Simulation summary

Q: What does r2SCAN+U give for SnWF6 in C2/c, no. 15?
A: The Curie–Weiss temperature is -0.57 K.

Task: estimate the r²SCAN result for SnWO4 in Cmmm, no. 65.
Answer: Curie–Weiss temperature -528 K

Task: estimate the r²SCAN result for LaScZn2 in P4/mmm, no. 123.
Answer: Curie–Weiss temperature 156 K

Task: estimate the r2SCAN+U result for Co3O2F4 in P2_1, no. 4.
Answer: Curie–Weiss temperature -718 K

Q: What does r2SCAN+U give for LaCrTeO6 in P-31c, no. 163?
A: The Curie–Weiss temperature is -27 K.

Task: estimate the r2SCAN+U result for Mn5Si3O12 in I4_1/a, no. 88.
Answer: Curie–Weiss temperature 31 K

Q: What does r2SCAN+U give for FeAsO4 in P6_422, no. 181?
A: The Curie–Weiss temperature is -154 K.

Q: What does r²SCAN give for LaGdV2O8 in I-4m2, no. 119?
A: The Curie–Weiss temperature is 0.050 K.

Task: estimate the r²SCAN result for Nb6FeIn in Pm-3, no. 200.
Answer: Curie–Weiss temperature -435 K, bandwidth of spin-wave excitations 75 meV and maximum spin wave speed c_max 34 km s⁻¹

Q: What does r2SCAN+U+rVV10 give for NiS2O6F2 in P-3?
A: The Curie–Weiss temperature is 4.7 K.

Task: estimate the r2SCAN+rVV10 result for RbGdSeS in R3m.
Answer: Curie–Weiss temperature -11 K

Q: What does r2SCAN+U give for MnTiTeO6 in P-31c, no. 163?
A: The Curie–Weiss temperature is -15 K.

Q: What does r²SCAN give for epsilon-Fe2O3?
A: The Curie–Weiss temperature is -1470 K.
In experiments on Fe2O3 (α, R-3c), the Curie-Weiss temperature is -2940 K (from susceptibility well above the Néel temperature).

Q: What does r2SCAN+U+rVV10 give for CuMoTeO6 in P2_12_12, no. 18?
A: The Curie–Weiss temperature is 13 K.

Q: What does r2SCAN+U give for GaAl2VO6 in R3, no. 146?
A: The Curie–Weiss temperature is -16 K.

Q: What does r2SCAN+U give for Rb2LiFeF6 in Fm-3m?
A: The Curie–Weiss temperature is -6.5 K.

Q: What does r2SCAN+U give for Fe5O4F8 in Cmmm, no. 65?
A: The Curie–Weiss temperature is -521 K.

Q: What does r²SCAN give for FeRhSe4 in P21/c?
A: The Curie–Weiss temperature is 210 K and the bandwidth of spin-wave excitations is 137 meV.

Q: What does r2SCAN+U give for RaCrP2O7 in P-1, no. 2?
A: The Curie–Weiss temperature is -3.5 K.

Q: What does r²SCAN give for BaLaNiO4 in I4mm, no. 107?
A: The Curie–Weiss temperature is 697 K.

Q: What does r2SCAN+U give for YWO4 in Cmmm, no. 65?
A: The Curie–Weiss temperature is 78 K.

Task: estimate the r²SCAN result for ZrFeAl5 in P4/mmm, no. 123 (remark: The state that began with all its spins parallel has lost its moments, and lies 43 meV per spin above this order in r2SCAN, which is far less than parallel spins do in the model. So its spins don't follow the model, and none of these values can be relied on).
Answer: Curie–Weiss temperature -244 K